At the SevenNet-l3i5 (machine-learned potential) level, K2BiNbO6 (Fm-3m) shows a volume of the unit cell (Z = 4) of 570.4 Å³.
According to HSEsol, monoclinic Cu6Sn5 has a cell volume of 760.8 Å³ and a number of formula units Z of 4.
According to r2SCAN, rock-salt HfN (Fm-3m) has a conventional cell volume (8 atoms) of 92.68 Å³ and a volume per atom of 11.59 Å³.
According to r²SCAN+rVV10, CoGa2Se4 (I-42m) has a volume of the conventional unit cell (14 atoms) of 326.2 Å³.
At the r2SCAN level, Cu3SiTe (P2/c) shows a conventional cell volume (Z = 8) of 696.8 Å³.
At the r2SCAN level, stannite-type Cu2CdSiTe4 shows a unit cell volume (Z = 2) of 446.9 Å³.
At the HSE06 level, silicon(IV) sulfide (P3221) shows a volume of the conventional unit cell of 195.9 Å³ and a number of atoms in the cell of 9.
According to PBEsol, Ru2Ge (P63/mmc) has a unit cell volume (6 atoms) of 82.22 Å³.
According to PBE, Mo (Im-3m) has a unit-cell volume of 31.85 Å³, a number of atoms in the cell of 2 and a volume per atom of 15.93 Å³.
At the r²SCAN+rVV10 level, SrCaCuH5 (Ama2) shows a volume of the conventional unit cell of 399.4 Å³, a number of atoms in the cell of 32 and a volume per atom of 12.48 Å³.
According to SevenNet-0 (machine-learned potential), BaSrTa2N2O4 (I4mm) has a unit cell volume of 280.7 Å³ and a number of atoms in the cell of 20.
At the r²SCANh level, YSc3O6 (P21/m) shows a volume of the conventional unit cell (20 atoms) of 229.0 Å³.
According to PBEsol, ScAl2In3N6 (C2/m) has a unit-cell volume (24 atoms) of 261.9 Å³.
According to PBEsol, Nb3FeCu (Fmmm) has a conventional cell volume of 619.1 Å³, a number of formula units Z of 8 and a volume per atom of 15.48 Å³.
At the r²SCAN+rVV10 level, Pa2CBr (R-3m) shows a unit-cell volume (hexagonal axes, Z = 3) of 236.8 Å³ and a volume per atom of 19.73 Å³.
At the MACE-MPA-0 (machine-learned potential) level, Co2CuSi2 (P4/mbm) shows a cell volume (10 atoms) of 112.9 Å³.
According to r²SCAN+rVV10, PuRhBi (Pnma) has a cell volume V (12 atoms) of 273.6 Å³.
At the r2SCAN level, AgHg2BSe2S2 (Pmn21) shows a cell volume V (Z = 2) of 359.1 Å³.
According to r2SCAN, L12 LaTl3 (Pm-3m) has a cell volume V (4 atoms) of 114.7 Å³.
According to r2SCAN, Sr2Ca3 (Ibam) has a unit cell volume (20 atoms) of 978.2 Å³ and a volume per atom of 48.91 Å³.
At the PBEsol level, Nb4CoPt3Al4 (Pm) shows a conventional cell volume (Z = 1) of 182.9 Å³ and a volume per atom of 15.24 Å³.
At the rigid-ion Morse (force field) level, Mg3Zr2O7 (I4/mmm) shows a volume of the conventional unit cell (Z = 2) of 322.6 Å³ and a volume per atom of 13.44 Å³.
According to MACE-MPA-0 (machine-learned potential), CrPd4 (I4/m) (remark: not the ground state) has a unit cell volume of 152.0 Å³, a number of formula units Z of 2 and a volume per atom of 15.20 Å³.
At the r2SCAN level, FeBe2 (P3m1) shows a cell volume V (Z = 8) of 210.5 Å³ and a volume per atom of 8.770 Å³.
According to r²SCAN+D3(BJ), SrLa2O2F4 (I4/mmm) has a conventional cell volume of 264.7 Å³ and a number of formula units Z of 2.
According to SevenNet-0 (machine-learned potential), BeCu2GeO4 (I-4) has a volume of the conventional unit cell of 169.9 Å³, a number of formula units Z of 2 and a volume per atom of 10.62 Å³.
At the r2SCAN level, Sr5GdCuMg5O12 (P21/m) shows a unit cell volume (48 atoms) of 626.9 Å³.
At the SevenNet-l3i5 (machine-learned potential) level, HfZrGe2O8 (Pm) shows a unit cell volume of 142.1 Å³ and a number of formula units Z of 1.
At the vdW-DF-cx level, Nb2Br7Cl (Cm) shows a unit cell volume (20 atoms) of 534.0 Å³ and a volume per atom of 26.70 Å³.
According to r2SCAN, SrP2O6 (P21/c) has a unit-cell volume of 511.9 Å³ and a number of atoms in the cell of 36.
According to GFN1-xTB (tight binding), CSi3 (P3m1) has a cell volume V of 65.13 Å³, a number of atoms in the cell of 4 and a volume per atom of 16.28 Å³.
At the PET-OMat-S (machine-learned potential) level, Ti6CrWFe4 (I4/mmm) shows a unit cell volume (Z = 2) of 329.4 Å³.